First-principles data

[hybrid DFT (HSE06)] Cu2MgO4 (space group I41/a): cell volume V (Z = 4) = 268.5 Å³
[PET-OMat-S (machine-learned potential)] γ-MoC (space group P-6m2): cell volume V = 20.79 Å³, number of formula units Z = 1